First-principles data

- CdVPd2 in P4/mmm: hybrid DFT (HSE06) unit cell volume 61.27 Å³, number of formula units Z 1